Calculated properties

formula & space group & system & method & result \\
\hline
RbNa2MnCl6 & P1 & - & r²SCAN+U+rVV10 shifted to the HSE06 gap & n (λ = 589 nm, E at 55° to b) 1.61; refractive index at 589 nm in a direction 26° from the a axis 1.89; principal refractive index at 589 nm (axis inclined 48° to c) 1.90 \\
Zn$_{2}$Ta$_{2}$O$_{7}$ (zinc tantalum oxide) & No. 15 & electrons as charge carriers & r²SCAN + SOC & absolute Seebeck coefficient S(T = 300 K) at doping level N = 1e+18 cm⁻³ -594 uV/K; absolute Seebeck coefficient S(T = 300 K) at doping level N = 1e+19 cm⁻³ -397 uV/K; absolute Seebeck coefficient S(T = 300 K) at doping level N = 1e+20 cm⁻³ -206 uV/K; absolute Seebeck coefficient S(T = 300 K) at doping level N = 1e+21 cm⁻³ -56 uV/K \\
K4Ta3NbO12 & Im-3m & -1% biaxial strain in the (111) plane & r2SCAN meta-GGA & cell volume per atom 13 Å³ per atom \\
Y$_{6}$C$_{2}$OSe$_{3}$ & No. 12 & - & r2SCAN meta-GGA & density of states at the Fermi level 0.33 per eV per atom \\
BaCN$_{2}$ & No. 166 & - & r2SCAN meta-GGA & position of the strongest infrared absorption band 2002 cm-1; band strength A of the most intense IR absorption 3940 km/mol; total IR intensity 4706 km/mol; highest polar longitudinal optical phonon frequency 2149 cm-1 \\
YIn$_{3}$S$_{6}$ (yttrium indium sulfide) & No. 11 & at T = 300 K & r2SCAN meta-GGA & cubic anharmonicity of the forces at classical thermal amplitudes as a percentage of the harmonic term 19; percent 4-phonon contribution to τ⁻¹ of heat-carrying phonons 8; percent of lattice heat conduction due to interband phonon tunneling 18 \\
Ba2TaMoN5 & Cmc21 & - & r2SCAN meta-GGA & n(Ba 5p) per atom summed over filled states 5.9; DOS-weighted average of E − E$_{VBM}$ over occupied Ba 5p states -11.68 eV; n(Ta 5d) per atom summed over filled states 2.9; DOS-weighted average of E − E$_{VBM}$ over occupied Ta 5d states -2.73 eV; n(Mo 4d) per atom summed over filled states 3.9; DOS-weighted average of E − E$_{VBM}$ over occupied Mo 4d states -4.03 eV \\
Mg$_{2}$CdZn$_{2}$Se$_{5}$ (magnesium cadmium zinc selenide) & No. 119 & - & r²SCAN+D3(BJ) & harmonic mean of the directional hole effective masses 0.414 m₀ \\
Tl$_{2}$CeBr$_{2}$Cl$_{4}$ & No. 12 & - & HSE06 hybrid DFT & calculated energy band gap 2.5 eV \\
BaNiNp$_{2}$S$_{4}$ (barium nickel neptunium sulfide) & No. 63 & - & r2SCAN meta-GGA & unsigned on-site spin magnetic moment (Np, w/ SOC) 3.43 Bohr magnetons; total spin moment (SOC included) 7.75 μB per formula unit \\
Sr$_{2}$GeO$_{4}$ & No. 40 & (010) biaxial strain, ε$_{∥}$ = -3%, ε$_{⊥}$ = 0 & rev-vdW-DF2 & calculated energy band gap 3.4 eV \\
BaAuAs$_{2}$ (barium gold arsenide) & No. 63 & - & r²SCAN+rVV10 & calculated energy band gap 0.0 eV \\
intermetallic Ni$_{3}$Al$_{2}$ & No. 194 & - & r2SCAN meta-GGA & unscreened Drude plasma frequency ħω_p 2.47 eV; smallest principal value of unscreened ħω_p 2.24 eV; lowest plasmon excitation energy 17.39 eV; plasmonic figure of merit −ε′/ε″ at 633 nm 0.64; solar absorptance α$_{s}$ (opaque) 36 %; visible light transmittance of a 10 nm film 26 % \\
Cu$_{2}$AgAl$_{3}$S$_{6}$ (copper silver aluminum sulfide) & No. 5 & - & r2SCAN meta-GGA & harmonic mean of the directional hole effective masses 0.729 m₀; maximum phonon frequency at Γ (simulation cell) 453.3 cm-1; enthalpy of mixing ΔH$_{mix}$ from the P-4m2 end members CuAlS$_{2}$ and AgAlS$_{2}$ 13.21 meV/atom \\
SrSnBr$_{4}$ (strontium tin bromide) & No. 12 & - & r²SCAN+rVV10 & calculated SOC-corrected minimum direct gap 2.79 eV \\
SbBr$_{3}$ & No. 2 & at a pressure of 2 GPa & evGW0@r²SCAN & calculated minimum direct band gap 3.110 eV \\